In3I2Br [P-6m2] by PET-OMAD-S (machine-learned potential) -> unit cell volume (6 atoms) 224.2 Å³, volume per atom 37.37 Å³
tetragonal Ag4NaF5 [No. 87] by r²SCAN+rVV10 -> volume of the conventional unit cell (Z = 2) 267.4 Å³
rhombohedral YLiPo2 [No. 166] by TM -> unit-cell volume (hexagonal axes) 356.5 Å³, number of atoms in the cell 12, volume per atom 29.71 Å³
face-centered cubic zirconium by EAM (force field) -> cell volume V 93.86 Å³, number of atoms in the cell 4
monoclinic chromium(III) chloride by RPBE -> unit-cell volume (Z = 4) 477.4 Å³, volume per atom 29.84 Å³
monoclinic Bi4O3S3 [No. 5] by MACE-MPA-0+D3(BJ) (machine-learned potential) -> conventional cell volume 401.2 Å³, number of formula units Z 2
tetragonal GaCu2Mg [No. 119] by DFT-LDA -> conventional cell volume 108.2 Å³, number of atoms in the cell 8, volume per atom 13.53 Å³
MoW3 [P2/m] by DFT (PBE) -> cell volume V (4 atoms) 64.33 Å³
hexagonal CoRu2 [No. 189] by vdW-DF2 -> cell volume (Z = 2) 82.20 Å³, volume per atom 13.70 Å³
tetragonal SnMgNa2S4 [No. 121] by DFT-LDA -> unit-cell volume 323.0 Å³, number of formula units Z 2, volume per atom 20.19 Å³
trigonal HgPt2Te3 [No. 164] by r2SCAN meta-GGA -> conventional cell volume 305.2 Å³, number of formula units Z 2
PbCdS2O6 [Pm] by PET-OMAD-S (machine-learned potential) -> unit cell volume 134.5 Å³, number of formula units Z 1